r²SCAN+rVV10 predicts that magnesium hafnate (MgHfO3) (R-3, rhombohedral) has a magnetic moment of 0.00 μB per formula unit.
BLYP predicts that normal spinel zinc iron oxide (remark: in its own antiferromagnetic order) has a magnetic moment of 0.00 μB per formula unit.